Within PET-OMat-S (machine-learned potential), K2Pt4SeS5 [Cm] is found to have a min. optical phonon freq. at Γ (imag. as negative) of 47.99 cm-1.

Within r2SCAN, SrNi2Pt3 [P6/mmm, no. 191] is found to have a volume of 16.9 A^3/atom.

Within r2SCAN, Sr2Ir4ZnSn3 [P-4m2, no. 115] is found to have an electronic density of states N(E_F) with SO coupling of 0.40 per eV per atom.

K6MgCl8 [Cmce, no. 64] was studied in r2SCAN, where its formation enthalpy equals -2.21 eV atom⁻¹.

LaMg11 [I41/amd] was studied in r2SCAN, where its product of resistivity and electron mean free path along the least favourable axis equals 29.8 ×10⁻¹⁶ Ω m².

Within HSE06, the (Ta_Sn–F_O) defect complex in rutile tin dioxide is found to have a binding energy (Fermi energy at the valence band edge, isolated defects minus complex) of -0.37 eV, a binding energy (Fermi energy at mid-gap, isolated defects minus complex) of -0.37 eV, a binding energy (Fermi energy at the conduction band edge, isolated defects minus complex) of -0.37 eV and a binding energy (neutral pair from neutral constituents, isolated defects minus complex) of -0.37 eV.

Within PBEsol, Hf6Ga2C [P4/mmm, no. 123] is found to have a formation enthalpy of -0.42 eV atom⁻¹.

Within rVV10, TiPtSSe3 [P3m1, no. 156] (cell parameters taken from ZrPtSSe3) (remark: without LO-TO splitting) is found to have a highest Γ-point phonon frequency of 275 cm-1.

La5AuTe4 [I4/m, no. 87] was studied in r²SCAN+rVV10, where its avg. Bader vol. (La) equals 24.4 Å3, its avg. Bader vol. (Au) equals 40.4 Å3 and its avg. Bader vol. (Te) equals 42.0 Å3.

NiPtO4 [Cmmm, no. 65] (absolute temperature 300 K) was studied in r²SCAN+U, where its lattice component of thermal conductivity (κ_l) equals 37 W/(m K), its lattice thermal conductivity without isotope scattering equals 37 W/(m K), its κ_L at 100 nm grain size equals 21 W/(m K), its lattice component of thermal diffusivity equals 13 mm²/s, its C_V per unit volume equals 2.91 MJ/(m³ K) and its heat-capacity-weighted anharmonic linewidth-to-frequency ratio in percent equals 0.71.

Within r2SCAN, Ba3Au4In4 [I-43m] is found to have an imaginary dielectric function ε_2 (interband only) at 0.5 eV of 55, an imaginary dielectric function ε_2 (interband only) at 0.75 eV of 56, an imaginary dielectric function ε_2 (interband only) at 1 eV of 29, an imaginary dielectric function ε_2 (interband only) at 1.25 eV of 17, an imaginary dielectric function ε_2 (interband only) at 1.5 eV of 14 and an imaginary dielectric function ε_2 (interband only) at 2 eV of 15.

Within HSE06+D3, NaH2N [P-421m] (-1% biaxial strain in the (001) plane) is found to have a min. optical phonon freq. at Γ (imag. as negative) of 140.1 cm-1.

Within r²SCAN+rVV10, Cu3MnTe4 [P-43m, no. 215] is found to have a bulk modulus B_0 of 40 GPa.

Ba2In2Ge [C2/m, no. 12] was studied in r2SCAN, where its avg. Bader vol. (Ba) equals 32.0 Å3, its avg. Bader vol. (In) equals 39.2 Å3 and its avg. Bader vol. (Ge) equals 34.4 Å3.

ZrRhPdPt [Pmmm, no. 47] was studied in r2SCAN, where its Zr 4d PDOS per atom integrated over occupied states equals 2.9, its centroid of the occupied Zr 4d PDOS (E_F = 0) equals -3.13 eV, its Rh 4d PDOS per atom integrated over occupied states equals 8.3, its centroid of the occupied Rh 4d PDOS (E_F = 0) equals -2.31 eV, its Pd 4d PDOS per atom integrated over occupied states equals 9.2 and its centroid of the occupied Pd 4d PDOS (E_F = 0) equals -3.31 eV.

Ba2Ca3InAl5 [P-6m2] was studied in r2SCAN, where its reflectance dip wavelength equals 670 nm and its reflectance at the dip equals 48 %.

La4Ir3Si [Pmm2, no. 25] (under 3 GPa pressure) was studied in SCAN+rVV10, where its DOS within ~0.2 eV of E_F equals 0.594 states/eV per atom.

titanium dioxide (TiO2) [I4/mmm, no. 139] was studied in HSE06, where its formation enthalpy equals -3.18 eV atom⁻¹. Measurements on TiO2 (tetragonal (γ)) find a formation enthalpy of -944 kJ/mol (298 K).

La3B2N3 [P2/m, no. 10] was studied in r2SCAN, where its product of resistivity and electron mean free path along the least favourable axis equals 46.0 ×10⁻¹⁶ Ω m².

Within r²SCAN+U, Cu2CrTi3(PO4)6 [R3, no. 146] is found to have a density ρ of 3.39 g/cm3.

BaSrRh2Sn2 [P4mm, no. 99] was studied in r2SCAN, where its size of the Sr NMR quadrupolar coupling C_Q equals 12.8 MHz, its frequency of the uppermost Sr NQR line equals 2.13 MHz, its principal component of the electric field gradient at the rhodium site equals 1.79 ×10²¹ V/m² and its η_Q(Rh) equals 0.63.

Within r²SCAN with HSE06 band edges, the Pd_i defect in hafnium oxide (HfO2) [Pca21, no. 29] (remark: further charges may be stable) is found to have a number of unpaired spins in charge state -4 of 0.00.

Within r2SCAN, Ca2MgPd3 [R-3m, no. 166] is found to have a spectral reflectance R(λ) at 450 nm of 48 %, a spectral reflectance R(λ) at 550 nm of 55 %, a spectral reflectance R(λ) at 633 nm of 66 % and a spectral reflectance R(λ) at 650 nm of 69 %.

AlBAs2 [P-4m2, no. 115] (uniaxial strain ε = +0.8% along [001]) was studied in r2SCAN, where its unit-cell edge length a equals 3.652 angstrom, its c-axis lattice parameter equals 5.460 angstrom, its density ρ equals 4.279 g/cm3, its average distance from each atom to its closest neighbor equals 2.225 angstrom, its shortest B–neighbor distance in the first coordination shell equals 2.164 angstrom and its maximum first-shell B–neighbour separation r_max equals 2.164 angstrom.